Calculated properties

According to PET-MAD-S 1.6 (machine-learned potential), TiNb2TaC4 (Pmmm) has a lowest optical phonon at the zone centre (negative if imaginary) of 111.0 cm⁻¹.